Computed values

Formula; Symmetry; Case; Functional; Energy of substitution [eV]
intermetallic Ag₅Sn; R32; Ag-site Cu (Cu_Ag) (next to 10 Ag and 2 Sn), 1 of 20 replaced; PET-MAD-S 1.6 (machine-learned potential); 0.41